DFT results

* HfCuP (P-6m2): HISS+SOC unit-cell volume (3 atoms) 43.97 Å³, volume per atom 14.66 Å³
* NaZn2GaO4 (I-42m): DFT-PBEsol unit cell volume 196.0 Å³, number of atoms in the cell 16
* Ti6Ni7Al16 (Fm-3m): DFT-r2SCAN cell volume V (Z = 4) 1616 Å³, volume per atom 13.93 Å³
* ScTaN2O (Fmm2): DFT-HSE06 volume of the unit cell 507.4 Å³, number of formula units Z 8
* TlGaSeTe (P4/mbm): DFT-PBEsol conventional cell volume 439.4 Å³, number of formula units Z 4, volume per atom 27.46 Å³
* tantalum phosphide (I4_1md): DFT-PBEsol unit cell volume (8 atoms) 123.5 Å³
* TiV5Ag8 (Amm2): DFT-PBEsol (remark: doubtful) volume of the conventional unit cell (28 atoms) 436.4 Å³, volume per atom 15.59 Å³
* ZrPdSn (F-43m): DFT-r2SCAN volume of the conventional unit cell 256.9 Å³, number of atoms in the cell 12
* BaV4Sb12 (Im-3): DFT-r2SCAN volume of the unit cell (34 atoms) 905.1 Å³
* rock-salt HgSe (Fm-3m): r2SCAN+rVV10 unit-cell volume (8 atoms) 185.4 Å³, volume per atom 23.18 Å³
* SrW5Ge3 (P-1): DFT-r2SCAN unit cell volume (Z = 8) 1398 Å³, volume per atom 19.41 Å³
* RbBaP (F-43m): PET-OMAD-S (machine-learned potential) unit cell volume 457.1 Å³, number of formula units Z 4
* Pt13B2 (P-1): DFT-r2SCAN conventional cell volume 228.2 Å³, number of formula units Z 1, volume per atom 15.21 Å³
* Cs2Li3FeO4 (Ibam): PBE+U unit cell volume 623.6 Å³, number of formula units Z 4
* Rb2ReCl6 (Fm-3m): DFT-PBEsol (remark: not the ground state) unit-cell volume (36 atoms) 983.6 Å³, volume per atom 27.32 Å³
* GaAl3Sb2As2 (Pm): DFT-r2SCAN unit cell volume 207.8 Å³, number of formula units Z 1
* hexagonal potassium antimonide: PW91 unit cell volume (Z = 2) 348.3 Å³
* ordered Ta0.5Nb0.5Ni (P4/mmm): MS0 volume of the unit cell 55.09 Å³, number of atoms in the cell 4
* PbSnS2 (Amm2): DFT-r2SCAN volume of the conventional unit cell (8 atoms) 204.1 Å³
* manganese distannide (I4/mcm): DFT-r2SCAN (remark: doubtful) cell volume V (Z = 4) 256.1 Å³, volume per atom 21.34 Å³
* RbNa2ScF6 (R3c): DFT-r2SCAN cell volume (hexagonal axes, Z = 6) 887.4 Å³
* BaMgAsF (P4/nmm): DFT-r2SCAN cell volume V 185.7 Å³, number of formula units Z 2
* MgCdGa2Al2O8 (Imm2): CHGNet 0.3.0 (machine-learned potential) unit cell volume (28 atoms) 304.1 Å³
* Zr5Si2Te (I4/mcm): DFT-r2SCAN volume of the unit cell (32 atoms) 642.6 Å³, volume per atom 20.08 Å³